Calculated properties

Crystal & Symmetry & System & Functional & Remark & Result \\
\hline
Au$_{3}$K$_{3}$Sb$_{2}$ & R-3m & O$_\text{Sb}$ & r2SCAN+rVV10 with HSE06 band edges & - & number of unpaired electrons (q = +1) 0.00; number of unpaired electrons (q = 0) 1; number of unpaired electrons (q = -1) 0.00 \\
CrMnGeF$_{6}$ & Cc & - & DFT-HSE06 & - & calculated minimum direct energy gap 4.51 eV \\
Ag$_{5}$AtF$_{4}$ & C2/m & - & DFT-HSE06 & - & calculated bandgap 0.33 eV \\
RuNiBaGe$_{2}$ & I-4m2 & (100) slab, t$_{film}$ = 8.1 Å & r2SCAN+rVV10 & - & mean density of states in a window of roughly ±0.2 eV centred on E$_{F}$ 0.495 states/eV per atom \\
TiKTe$_{2}$ & R-3m & - & r2SCAN+rVV10 & - & E$_{form}$ -1.03 eV per atom \\
Al$_{4}$NiY & Cmcm & - & DFT-r2SCAN & - & volume per atom 17.1 Å³ per atom \\
RbAg2TeCl8 & P-1 & - & r2SCAN+rVV10 & - & absolute local spin moment on Ag including SOC 0.16 μB \\
TiHf$_{2}$N & Immm & - & DFT-HSE06 & without LO-TO splitting & highest Γ-point phonon frequency 643 cm-1 \\
amorphous HfGeO$_{x}$ (Hf:Ge = 92:8) & - & - & r2SCAN with HSE06's shift & a learned potential made the glass & calculated Tauc gap 5.421 eV; index of refraction (n) for 633 nm light 2.079 \\
Pt$_{6}$WNb & P-6m2 & - & DFT-r2SCAN & - & density of states at the Fermi level with spin-orbit coupling 0.34 per eV per atom; atomization energy per atom with SOC 6.05 eV per atom \\
Pt$_{2}$Pd$_{8}$Mn & C2/m & - & DFT-r2SCAN & - & absolute local spin moment on Mn including SOC 4.18 μB; absolute local spin moment on Pd including SOC 0.22 μB; absolute local spin moment on Pt including SOC 0.20 μB; net spin magnetisation including spin-orbit coupling 6.34 μB per formula unit \\
V$_{2}$TiScO$_{6}$ & R3 & - & r2SCAN+U shifted to the HSE06 gap & - & calculated absorption onset relative to the band gap 0.03 eV; threshold energy for direct absorption of 10 per micrometer 1.47 eV; optical absorption coefficient for vertical transitions at a wavelength of 589 nm 5.4 per μm; ideal solar cell efficiency for a 0.5 μm thick absorber with direct absorption only 31.2 % \\
Ga$_{4}$SiO$_{8}$ & C2/m & H$_\text{i}$, growth conditions giving the lowest defect formation energy & r2SCAN with HSE06 band edges & further charges may be stable & ΔH$_{f}$ (E$_{F}$ = E$_{VBM}$ + E$_{g}$/2) 0.59 eV \\
Zn$_{5}$Ag$_{7}$Mg & Imm2 & - & DFT-r2SCAN & - & intensity reflection coefficient at 450 nm 78 %; intensity reflection coefficient at 550 nm 77 %; intensity reflection coefficient at 633 nm 78 %; intensity reflection coefficient at 650 nm 77 % \\
SnZn4Se5 & I4/mmm & at 15 GPa & DFT-PBEsol & - & mean density of states in a window of roughly ±0.2 eV centred on E$_{F}$ 0.200 states/eV per atom \\
LuCsO$_{2}$ & P6$_{3}$/mmc & with the lattice vectors of RbLuO$_{2}$ & WC & - & calculated bandgap 2.45 eV \\